DFT results

Compound, Symmetry, Functional, Wavelength at the reflectance minimum [nm], Reflectance R(λ_dip) [%]
La6In5Ga, Cmmm, r²SCAN, 650, 57
AuSe2Sn3, No. 139, r2SCAN+rVV10, 480, 55
AuHf3, No. 223, r²SCAN, 420, 50
ScHfAu2, P4/mmm, r²SCAN, 390, 29